Calculated properties

* MgTi₂S₄ (space group #12): r²SCAN Ti 3d contribution to N(E_F) in states per eV per Ti atom 0.72, S 3p contribution to N(E_F) in states per eV per S atom 0.059
* Zr₄NiSi (space group #97): r²SCAN Zr 4d contribution to N(E_F) in states per eV per Zr atom 1.06, Ni 3d contribution to N(E_F) in states per eV per Ni atom 0.57, Si 3p contribution to N(E_F) in states per eV per Si atom 0.23
* Y₃Ni₄Sn₂ (space group #12): r²SCAN Y 4d contribution to N(E_F) in states per eV per Y atom 0.56, Ni 3d contribution to N(E_F) in states per eV per Ni atom 0.48, Sn 5s contribution to N(E_F) in states per eV per Sn atom 0.017, Sn 5p contribution to N(E_F) in states per eV per Sn atom 0.38
* Pt₂GaGe (space group #59): r²SCAN Pt 5d contribution to N(E_F) in states per eV per Pt atom 0.21, Ga 4s contribution to N(E_F) in states per eV per Ga atom 0.061, Ga 4p contribution to N(E_F) in states per eV per Ga atom 0.30, Ge 4s contribution to N(E_F) in states per eV per Ge atom 0.064, Ge 4p contribution to N(E_F) in states per eV per Ge atom 0.38
* TiCuSiAs (space group #129): r²SCAN Ti 3d contribution to N(E_F) in states per eV per Ti atom 0.54, Cu 3d contribution to N(E_F) in states per eV per Cu atom 0.052, Si 3p contribution to N(E_F) in states per eV per Si atom 0.13, As 4s contribution to N(E_F) in states per eV per As atom 0.003, As 4p contribution to N(E_F) in states per eV per As atom 0.13
* Y₂Fe₂C₃ (space group #12): r²SCAN Y 4d contribution to N(E_F) in states per eV per Y atom 0.40, Fe 3d contribution to N(E_F) in states per eV per Fe atom 0.63, C 2p contribution to N(E_F) in states per eV per C atom 0.18
* Au₂GaBi₂ (space group #12): r²SCAN Au 5d contribution to N(E_F) in states per eV per Au atom 0.10, Ga 4s contribution to N(E_F) in states per eV per Ga atom 0.11, Ga 4p contribution to N(E_F) in states per eV per Ga atom 0.28, Bi 6s contribution to N(E_F) in states per eV per Bi atom 0.025, Bi 6p contribution to N(E_F) in states per eV per Bi atom 0.55
* CrPt₃Cu₂ (space group #65): r²SCAN Cr 3d contribution to N(E_F) in states per eV per Cr atom 1.02, Pt 5d contribution to N(E_F) in states per eV per Pt atom 0.56, Cu 3d contribution to N(E_F) in states per eV per Cu atom 0.25
* ScAg2Si2 (space group I4/mmm): r²SCAN Sc 3d contribution to N(E_F) in states per eV per Sc atom 0.61, Ag 4d contribution to N(E_F) in states per eV per Ag atom 0.041, Si 3p contribution to N(E_F) in states per eV per Si atom 0.18
* PtAl₄B (space group #141): r²SCAN Pt 5d contribution to N(E_F) in states per eV per Pt atom 0.14, Al 3p contribution to N(E_F) in states per eV per Al atom 0.28, B 2p contribution to N(E_F) in states per eV per B atom 0.24
* MgPd₂Pt (space group #225): r²SCAN Pd 4d contribution to N(E_F) in states per eV per Pd atom 0.28, Pt 5d contribution to N(E_F) in states per eV per Pt atom 0.57
* Sc₅In (space group #65): r²SCAN Sc 3d contribution to N(E_F) in states per eV per Sc atom 0.59, In 5s contribution to N(E_F) in states per eV per In atom 0.006, In 5p contribution to N(E_F) in states per eV per In atom 0.14
* AuTaTe₅ (space group #63): r²SCAN+rVV10 Au 5d contribution to N(E_F) in states per eV per Au atom 0.11, Ta 5d contribution to N(E_F) in states per eV per Ta atom 0.18, Te 5s contribution to N(E_F) in states per eV per Te atom 0.009, Te 5p contribution to N(E_F) in states per eV per Te atom 0.32
* Sr₂Ir₃In₅ (space group #36): r²SCAN Sr 4d contribution to N(E_F) in states per eV per Sr atom 0.33, Ir 5d contribution to N(E_F) in states per eV per Ir atom 0.53, In 5s contribution to N(E_F) in states per eV per In atom 0.055, In 5p contribution to N(E_F) in states per eV per In atom 0.37
* Er2FeC4 (space group Ibam): r²SCAN Er 5d contribution to N(E_F) in states per eV per Er atom 0.021, Fe 3d contribution to N(E_F) in states per eV per Fe atom 0.067, C 2p contribution to N(E_F) in states per eV per C atom 0.014
* Y₆CP₂ (space group #14): r²SCAN Y 4d contribution to N(E_F) in states per eV per Y atom 0.52, C 2p contribution to N(E_F) in states per eV per C atom 0.10, P 3p contribution to N(E_F) in states per eV per P atom 0.053